[r²SCAN] cubic Mn1 Pd1 Pt1 Sc1 (F-43m): unscreened plasma energy of free electrons = 6.04 eV, lowest plasmon = 11.35 eV, plasmonic quality −ε1/ε2 at 633 nm = 0.55, sunlight absorbed by an opaque piece = 36 %, daylight through a 10 nm film = 49 %, mean interband ε2 from 800 to 2500 nm = 31
[r²SCAN] orthorhombic Si3 V3 W2 (Ibam): unscreened plasma energy of free electrons = 2.51 eV, least unscreened plasma energy over polarisations = 2.30 eV, lowest plasmon = 22.21 eV, sunlight absorbed by an opaque piece = 41 %, daylight through a 10 nm film = 19 %, width of hyperbolic range = 0.00 eV
[r²SCAN] monoclinic As1 Cu1 Te1 (C2/m): unscreened plasma energy of free electrons = 2.93 eV, least unscreened plasma energy over polarisations = 1.54 eV, lowest plasmon = 16.49 eV, sunlight absorbed by an opaque piece = 52 %, daylight through a 10 nm film = 33 %, width of hyperbolic range = 0.32 eV
[r²SCAN] orthorhombic Dy2 Rh3 Si5 (Ibam): unscreened plasma energy of free electrons = 2.77 eV, least unscreened plasma energy over polarisations = 2.43 eV, lowest plasmon = 19.28 eV, sunlight absorbed by an opaque piece = 48 %, daylight through a 10 nm film = 35 %, width of hyperbolic range = 0.00 eV
[r²SCAN] CaLaRh2 (Fm-3m): unscreened plasma energy of free electrons = 4.94 eV, lowest plasmon = 11.04 eV, plasmonic quality −ε1/ε2 at 633 nm = 0.19, sunlight absorbed by an opaque piece = 41 %, daylight through a 10 nm film = 34 %, mean interband ε2 from 800 to 2500 nm = 34
[r²SCAN] orthorhombic Nb1 Ni2 Zn2 (Cmmm): unscreened plasma energy of free electrons = 5.46 eV, least unscreened plasma energy over polarisations = 4.81 eV, lowest plasmon = 14.17 eV, plasmonic quality −ε1/ε2 at 633 nm = 0.54, sunlight absorbed by an opaque piece = 34 %, daylight through a 10 nm film = 25 %
[r2SCAN+rVV10] monoclinic Al1 As1 Ba2 Bi1 (P21/m): unscreened plasma energy of free electrons = 2.59 eV, least unscreened plasma energy over polarisations = 0.83 eV, lowest plasmon = 10.63 eV, sunlight absorbed by an opaque piece = 65 %, daylight through a 10 nm film = 51 %, width of hyperbolic range = 0.67 eV
[r²SCAN] monoclinic Cu2 Pd3 Zn4 (C2/m): unscreened plasma energy of free electrons = 7.32 eV, least unscreened plasma energy over polarisations = 6.54 eV, plasmonic quality −ε1/ε2 at 633 nm = 1.4, sunlight absorbed by an opaque piece = 25 %, daylight through a 10 nm film = 41 %, width of hyperbolic range = 0.00 eV
[r²SCAN] tetragonal ordered YIn0.75Al0.25 (P4/mmm): unscreened plasma energy of free electrons = 3.49 eV, least unscreened plasma energy over polarisations = 2.87 eV, lowest plasmon = 12.68 eV, plasmonic quality −ε1/ε2 at 633 nm = 0.13, sunlight absorbed by an opaque piece = 40 %, daylight through a 10 nm film = 18 %
[r²SCAN] orthorhombic Hf1 Pt6 Sc5 (Immm): unscreened plasma energy of free electrons = 6.34 eV, least unscreened plasma energy over polarisations = 5.91 eV, lowest plasmon = 2.60 eV, width of clear window above plasmon = 0.00 eV, plasmonic quality −ε1/ε2 at 633 nm = 0.85, sunlight absorbed by an opaque piece = 36 %
[r2SCAN+rVV10] monoclinic As2 Ge1 La6 Se3 (C2/m): unscreened plasma energy of free electrons = 3.59 eV, least unscreened plasma energy over polarisations = 3.53 eV, lowest plasmon = 1.07 eV, width of clear window above plasmon = 0.00 eV, sunlight absorbed by an opaque piece = 67 %, daylight through a 10 nm film = 58 %
[r²SCAN] orthorhombic Ca1 Co2 Si4 Y1 (Amm2): unscreened plasma energy of free electrons = 4.39 eV, least unscreened plasma energy over polarisations = 2.71 eV, lowest plasmon = 16.81 eV, plasmonic quality −ε1/ε2 at 633 nm = 0.03, sunlight absorbed by an opaque piece = 47 %, daylight through a 10 nm film = 42 %
[r²SCAN] tetragonal Ge2 Ta1 (P4/nmm): unscreened plasma energy of free electrons = 4.34 eV, least unscreened plasma energy over polarisations = 2.54 eV, lowest plasmon = 18.97 eV, sunlight absorbed by an opaque piece = 53 %, daylight through a 10 nm film = 31 %, width of hyperbolic range = 0.00 eV
[r²SCAN] tetragonal Ru5 Ta1 V4 (P4/mmm): unscreened plasma energy of free electrons = 4.28 eV, least unscreened plasma energy over polarisations = 2.54 eV, lowest plasmon = 10.60 eV, sunlight absorbed by an opaque piece = 37 %, daylight through a 10 nm film = 10 %, width of hyperbolic range = 0.00 eV
[r²SCAN] Cu3Au3Al2 (Pmmm): unscreened plasma energy of free electrons = 8.04 eV, least unscreened plasma energy over polarisations = 7.80 eV, lowest plasmon = 15.80 eV, plasmonic quality −ε1/ε2 at 633 nm = 0.83, sunlight absorbed by an opaque piece = 25 %, daylight through a 10 nm film = 36 %
[r²SCAN] orthorhombic Ir2 Mo1 Pt1 (Ama2): unscreened plasma energy of free electrons = 3.81 eV, least unscreened plasma energy over polarisations = 3.03 eV, sunlight absorbed by an opaque piece = 35 %, daylight through a 10 nm film = 9 %, width of hyperbolic range = 0.00 eV, mean interband ε2 from 800 to 2500 nm = 60
[r²SCAN] rhombohedral Cu2 Ni1 Y1 (R3m): unscreened plasma energy of free electrons = 4.77 eV, least unscreened plasma energy over polarisations = 3.42 eV, lowest plasmon = 12.34 eV, plasmonic quality −ε1/ε2 at 633 nm = 0.49, sunlight absorbed by an opaque piece = 35 %, daylight through a 10 nm film = 29 %
[r²SCAN] Ca2Cu4Sn3Ge (P-4m2): unscreened plasma energy of free electrons = 5.75 eV, least unscreened plasma energy over polarisations = 5.10 eV, lowest plasmon = 12.97 eV, plasmonic quality −ε1/ε2 at 633 nm = 0.99, sunlight absorbed by an opaque piece = 34 %, daylight through a 10 nm film = 49 %
[r²SCAN] orthorhombic Al3 Cu1 Rh4 (Pmmm): unscreened plasma energy of free electrons = 4.26 eV, least unscreened plasma energy over polarisations = 4.09 eV, lowest plasmon = 19.81 eV, plasmonic quality −ε1/ε2 at 633 nm = 0.02, sunlight absorbed by an opaque piece = 43 %, daylight through a 10 nm film = 24 %
[r²SCAN] Y2Pt3GaAl4 (P-4m2): unscreened plasma energy of free electrons = 4.93 eV, least unscreened plasma energy over polarisations = 3.04 eV, lowest plasmon = 15.36 eV, plasmonic quality −ε1/ε2 at 633 nm = 0.72, sunlight absorbed by an opaque piece = 36 %, daylight through a 10 nm film = 35 %
[r²SCAN] orthorhombic Au3 Cu1 Y4 (Pmm2): unscreened plasma energy of free electrons = 3.57 eV, least unscreened plasma energy over polarisations = 3.04 eV, lowest plasmon = 12.51 eV, plasmonic quality −ε1/ε2 at 633 nm = 0.72, sunlight absorbed by an opaque piece = 37 %, daylight through a 10 nm film = 39 %
[r²SCAN] Y2Rh4Ga3 (Cmce): unscreened plasma energy of free electrons = 2.60 eV, least unscreened plasma energy over polarisations = 1.91 eV, lowest plasmon = 14.27 eV, plasmonic quality −ε1/ε2 at 633 nm = 0.09, sunlight absorbed by an opaque piece = 41 %, daylight through a 10 nm film = 22 %
[r²SCAN] orthorhombic Co1 Cu2 Pt4 (Cmmm): unscreened plasma energy of free electrons = 5.10 eV, least unscreened plasma energy over polarisations = 3.77 eV, plasmonic quality −ε1/ε2 at 633 nm = 0.53, sunlight absorbed by an opaque piece = 30 %, daylight through a 10 nm film = 19 %, width of hyperbolic range = 0.00 eV
[r²SCAN] Zr2TlC MAX phase: unscreened plasma energy of free electrons = 3.90 eV, least unscreened plasma energy over polarisations = 1.82 eV, lowest plasmon = 15.68 eV, sunlight absorbed by an opaque piece = 47 %, daylight through a 10 nm film = 23 %, width of hyperbolic range = 0.00 eV